Calculated properties

CdPb2ZnO4 (space group Imm2) | PBEsol | unit cell volume: 296.4 Å³ | number of formula units Z: 2
Ga16Bi7PS32 (space group No. 79) | r²SCANh | conventional cell volume: 2737 Å³ | number of formula units Z: 2 | volume per atom: 24.44 Å³
NiCrB2 (space group No. 38) | r²SCAN | unit cell volume: 64.88 Å³ | number of formula units Z: 2
MgLa2HfO6 (space group R3) | MACE-MPA-0 (machine-learned potential) | conventional cell volume (hexagonal axes, 30 atoms): 402.4 Å³
Ta2ReTc (space group Fm-3m) | r²SCAN | conventional cell volume: 257.1 Å³ | number of formula units Z: 4
SbGa3N2As2 (space group No. 156) | LAK (remark: doubtful: this method may have relaxed the cell to another structure than the given one) | unit cell volume (8 atoms): 150.5 Å³
WPd3Cu2 (space group P4/mmm) | MACE-MPA-0 (machine-learned potential) | conventional cell volume (Z = 1): 85.88 Å³ | volume per atom: 14.31 Å³
titanium dichloride (TiCl2) (space group No. 42) | r²SCAN+rVV10 | unit-cell volume (12 atoms): 231.0 Å³
SnZrSr2O6 (space group No. 87) | SevenNet-0 (machine-learned potential) | cell volume V (20 atoms): 281.6 Å³
Cs3ErTe3 (space group C2/m) | r²SCAN | cell volume: 1501 Å³ | number of atoms in the cell: 28
POF (space group No. 4) | r²SCAN+rVV10 | unit cell volume (6 atoms): 91.08 Å³
PdNbTiZr (space group No. 35) | optPBE-vdW | unit cell volume: 145.1 Å³ | number of formula units Z: 2